* Cs2 Cu3 F12 Sn1 (space group No. 166): r2SCAN (remark: the magnetic order is undecided) net moment 0.06 μB per atom
* Li6 Mg3 N4 (space group No. 156): r2SCAN net moment 0.00 μB per atom
* Br3 Y1 (space group No. 63): HSE06+D3 net moment 0.00 μB per atom
* Mg1 Pb6 Pr1 (space group No. 225): r2SCAN (remark: 4f moments left out) net moment 0.00 μB per atom
* CsK2LiSe4 (space group Ccce): r2SCAN net moment 0.00 μB per atom
* Ag1 K3 Sr1 (space group No. 63): r²SCAN+rVV10 net moment 0.00 μB per atom
* WTc3N4Cl8 (space group C2): r2SCAN (remark: the magnetic order is undecided) net moment 0.06 μB per atom
* Cs1 Cu1 F4 (space group No. 140): PBE net moment 0.00 μB per atom